Calculated properties

| formula | space group | system | theory | ρλ along the c-axis [10⁻¹⁶ Ω m²] |
|---|---|---|---|---|
| SrZnPdGe2 | I-4m2, tetragonal | in the unit cell of SrMgPdGe2 | DFT (r2SCAN) | 15.77 |